DFT results

DFT-r2SCAN gives NiCr₁₁S₁₆ (space group P1̄, #2) a unit cell volume of 470.1 Å³ and a number of atoms in the cell of 28.
OFR2 gives Mg₂CdZnS₄ (space group Amm2, #38) a unit cell volume of 353.6 Å³ and a number of formula units Z of 2.
DFT (LDA) predicts that SnBr₂ (space group Pnma, #62) has a unit cell volume of 338.9 Å³, a number of formula units Z of 4 and a volume per atom of 28.24 Å³.
r²SCAN+D3(BJ) gives Nowotny–Juza LiZnN a unit cell volume of 113.6 Å³ and a number of formula units Z of 4.
DFT-PBEsol gives SnGe₂SiO₈ (space group Cmmm, #65) a unit cell volume of 231.6 Å³ and a number of atoms in the cell of 24.
DFT-r2SCAN predicts that BaVAsO6 (space group P-31m) has a unit cell volume of 245.0 Å³ and a number of atoms in the cell of 18.
PET-MAD-S 1.6 (machine-learned potential) gives Ga₃As₂Sb (space group Pmn2₁, #31) a unit cell volume of 296.9 Å³ and a number of formula units Z of 2.
PET-OMat-S (machine-learned potential) gives FeNi5 (space group P-62m) a unit cell volume (6 atoms) of 65.52 Å³.
SevenNet-0 (machine-learned potential) gives Ga₄Al₃N₃As₄ (space group Imm2, #44) a unit cell volume (28 atoms) of 492.8 Å³ and a volume per atom of 17.60 Å³.
r²SCAN+rVV10 gives MgPbS2 (space group R3m) a unit cell volume (hexagonal axes, Z = 3) of 333.0 Å³.
vdW-DF-C09 gives Ag₉Sn₅ (space group P3m1, #156) a unit cell volume (Z = 1) of 287.4 Å³.
DFT-r2SCAN gives Na (space group Im3̄m, #229) a unit cell volume of 75.41 Å³, a number of atoms in the cell of 2 and a volume per atom of 37.71 Å³.
DFT-HSE06 predicts that CdGaAsS (space group Pmm2, #25) has a unit cell volume of 289.4 Å³, a number of formula units Z of 3 and a volume per atom of 24.12 Å³.
DFT-PBEsol gives K₂TaCl₆ (space group Fm3̄m, #225) a unit cell volume of 936.5 Å³ and a number of formula units Z of 4.
DFT-PBE predicts that Fe3Si (space group Fm-3m) has a unit cell volume of 175.8 Å³ and a number of atoms in the cell of 16.
DFT-PBEsol predicts that Al₃PAs₂ (space group Imm2, #44) has a unit cell volume (12 atoms) of 264.7 Å³.